Calculated properties

InAl4P4As [R3m], (11-20) surface, 5.9 Å film by PBEsol+D3(BJ) -> computed Eg^dir 0.436 eV